DFT results

At the r²SCAN + SOC level, conduction electrons in monazite-type calcium sulphate shows a Seebeck coefficient S at T = 900 K and doping concentration 1e+18 cm⁻³ of -569 μV/K, a Seebeck coefficient S at T = 900 K and doping concentration 1e+19 cm⁻³ of -372 μV/K, a Seebeck coefficient S at T = 900 K and doping concentration 1e+20 cm⁻³ of -191 μV/K and a Seebeck coefficient S at T = 900 K and doping concentration 1e+21 cm⁻³ of -81 μV/K.

At the r²SCAN shifted to the HSE06 gap + SOC level, Bi2Se2ICl in P3m1 shows a calculated absorption edge offset above E_g of 0.05 eV, a direct absorption edge (α = 10 μm⁻¹) of 1.74 eV, a direct optical absorption coefficient α at λ = 589 nm of 14 per μm and an ideal PCE at 0.5 μm absorber thickness (direct transitions only) of 26.7 %.

According to r²SCAN+U ΔSCF, scaled to measurement, Rb2BaCa2HfO6 in C2/m has an estimated E_abs (Ce³⁺, lowest 4f→5d) of 1.92 eV.

At the r²SCAN level, Mg3Ga2 in R-3c shows an average Mg Bader charge of 1.45 e and an average Ga Bader charge of -2.17 e.

According to r²SCAN, Mg2Ni3Zn in P63/mmc has an average Mg Bader charge of 1.57 e, an average Ni Bader charge of -0.95 e and an average Zn Bader charge of -0.31 e.

According to PBEsol, CoPdCu4Zn6 in I4/mmm (remark: without LO-TO splitting) has a top zone-centre optical mode of 245 cm⁻¹.

According to r²SCAN+rVV10, La2YMgO in P4/mmm has a magnitude of the O quadrupole coupling constant of 0.255 MHz and a highest-frequency O NQR line of 0.077 MHz.

At the r²SCAN level, LaIrCuSi2 in I-4m2 shows a worst-axis ρ_0λ of 18.4 ×10⁻¹⁶ Ω m².

At the r²SCAN+U+rVV10 level, KCaFeBr5 in C2/c shows a mean K Bader volume of 23.2 Å3, a mean Ca Bader volume of 13.7 Å3, a mean Fe Bader volume of 14.8 Å3 and a mean Br Bader volume of 42.4 Å3.

According to LDA, Cs2AuIrCl6 in Fm-3m (remark: doubtful: it includes the strain energy of another functional's geometry) has an E_f of -1.29 eV per atom.

At the r²SCAN level, Pd7GaAs2 in I4/mmm shows a volume per atom of 15.9 Å^3/atom.

According to r²SCAN, SrAu3In3 in Pmmn has a resistivity ρ_a at T = 300 K of 18 μΩ-cm, an electrical resistivity along the b axis at 300 K of 23 μΩ-cm and a c-axis resistivity at 300 K of 28 μΩ-cm.

At the r²SCAN+rVV10 level, Ba3PdAs2 in Pnma shows a calculated lowest direct bandgap of 0.49 eV.

At the HSE06 + SOC level, Cu2ZnGeSe2S2 in Pmn21 shows a Seebeck coefficient S_a of the undoped material at 900 K of -420 μV/K, a Seebeck tensor component S_bb at 900 K without doping of -483 μV/K and an intrinsic S_cc(900 K) of -563 μV/K.

At the r²SCAN+rVV10 level, Li2ZrGeTe4 in P2/m shows an interband part of Im ε(ω) at a photon energy of 3 eV of 11 and an interband part of Im ε(ω) at a photon energy of 5 eV of 8.4.

According to r²SCAN, Ca5Rh2Bi in I4/mcm has a Drude plasma frequency of 2.26 eV, a Fermi velocity v_F (rms) of 3.38 ×10⁵ m/s, a ρλ of 35.1 ×10⁻¹⁶ Ω m², a plasma frequency along the direction where it is lowest of 1.98 eV, a largest principal value of ω_p of 2.39 eV and a best-axis ρλ of 31.4 ×10⁻¹⁶ Ω m².